DFT results

Formula; Symmetry; System; Functional; Wire-grid extinction ratio at 365 nm [dB]; Wire-grid transmittance at 365 nm [%]
monoclinic Mn6AlSi; C2/m, #12; gap: HSE06, wavelength: 365, period: 100, width: 30, height: 150; Meep, on r2SCAN; 29.2; 66
cubic GdRh2; Fd-3m, #227; -; Meep, on r2SCAN; 29.7; 67